Calculated properties

crystal; symmetry; method; remark; result
amorphous Si70Sr30 oxynitride with 18% N; -; r2SCAN+rVV10; a learned potential made the glass; "S_vib(300 K) 2.00 k_B per atom; zero-point energy 92.2 meV atom⁻¹"
Sr2Au3Al4Si; P-4m2; DFT (r2SCAN); -; "E above hull 48 meV atom⁻¹; cohesive energy (E_coh) 3.89 eV per atom; total density of states (TDOS) at E_F 0.42 per eV per atom; unrenormalized Sommerfeld coefficient γ_0 10.0 mJ/(mol K²); volumetric mass density 7.16 g/cm³; E_form (SOC) -0.626 eV per atom"
Zr₄TcZn₃; P4/mmm; DFT (r2SCAN); -; "E above hull 1 meV atom⁻¹; cohesive energy (E_coh) 4.56 eV per atom; total density of states (TDOS) at E_F 0.45 per eV per atom; unrenormalized Sommerfeld coefficient γ_0 8.48 mJ/(mol K²); volumetric mass density 7.49 g/cm³"
LiDySn; P6₃mc; DFT (r2SCAN); 4f levels left out; "E above hull 0.0 meV atom⁻¹; total density of states (TDOS) at E_F 0.18 per eV per atom; unrenormalized Sommerfeld coefficient γ_0 1.26 mJ/(mol K²); volumetric mass density 6.93 g/cm³; E_form (SOC) -0.754 eV per atom"
Ti7P4; C2/m; DFT (r2SCAN); -; "E above hull 0.0 meV atom⁻¹; cohesive energy (E_coh) 5.44 eV per atom; total density of states (TDOS) at E_F 0.64 per eV per atom; unrenormalized Sommerfeld coefficient γ_0 16.5 mJ/(mol K²); volumetric mass density 4.67 g/cm³"
Nb₁₄MoPd; P4/mmm; DFT (r2SCAN); -; "E above hull 3 meV atom⁻¹; cohesive energy (E_coh) 6.31 eV per atom; total density of states (TDOS) at E_F 0.91 per eV per atom; unrenormalized Sommerfeld coefficient γ_0 34.2 mJ/(mol K²); volumetric mass density 8.87 g/cm³"
CuCoTiSe₄; Imma; PBEsol+DMFT; -; Sommerfeld coefficient 4.571 mJ/(mol K²)
amorphous 55Ta₂O₅·45HfO₂; -; r2SCAN+rVV10; a learned potential made the glass; "S_vib(300 K) 2.44 k_B per atom; zero-point energy 70.9 meV atom⁻¹"
Sr₂Ca₃Mg₃; Immm; DFT (r2SCAN); -; "E above hull 85 meV atom⁻¹; cohesive energy (E_coh) 1.86 eV per atom; total density of states (TDOS) at E_F 0.73 per eV per atom; unrenormalized Sommerfeld coefficient γ_0 13.84 mJ/(mol K²); volumetric mass density 2.06 g/cm³"
Co₃IrPt₈; C2/m; PBEsol+DMFT; -; Sommerfeld coefficient 145.2 mJ/(mol K²)
Hf₆Ni₂S; C2/m; DFT (r2SCAN); -; "E above hull 51 meV atom⁻¹; cohesive energy (E_coh) 6.17 eV per atom; total density of states (TDOS) at E_F 0.75 per eV per atom; unrenormalized Sommerfeld coefficient γ_0 15.84 mJ/(mol K²); volumetric mass density 12.04 g/cm³; E_form (SOC) -0.565 eV per atom"
CaIrGa₃; I4mm; DFT (r2SCAN); -; "E above hull 88 meV atom⁻¹; cohesive energy (E_coh) 4.10 eV per atom; total density of states (TDOS) at E_F 0.46 per eV per atom; unrenormalized Sommerfeld coefficient γ_0 5.45 mJ/(mol K²); volumetric mass density 7.63 g/cm³; E_form (SOC) -0.549 eV per atom"
BaB2C2; I4/mcm; DFT (r2SCAN); -; "C_v(50 K) 15.0 J/(mol K); C_v(100 K) 30.0 J/(mol K); C_v(200 K) 52.5 J/(mol K); C_v(298 K) 71.5 J/(mol K); C_v(600 K) 103.0 J/(mol K); C_v(1000 K) 116.0 J/(mol K)"
MgAgGa₂; P4/mmm; DFT (r2SCAN); -; "E above hull 62 meV atom⁻¹; cohesive energy (E_coh) 2.63 eV per atom; total density of states (TDOS) at E_F 0.31 per eV per atom; unrenormalized Sommerfeld coefficient γ_0 2.88 mJ/(mol K²); volumetric mass density 6.46 g/cm³"
V₄Mo₃Pt; P4/mmm; DFT (r2SCAN); -; "E above hull 33 meV atom⁻¹; cohesive energy (E_coh) 5.42 eV per atom; total density of states (TDOS) at E_F 0.65 per eV per atom; unrenormalized Sommerfeld coefficient γ_0 12.32 mJ/(mol K²); volumetric mass density 10.02 g/cm³; E_form (SOC) -0.271 eV per atom"
BaPbTaNbO₆; I4/mmm; PBEsol+DMFT; -; Sommerfeld coefficient 11.44 mJ/(mol K²)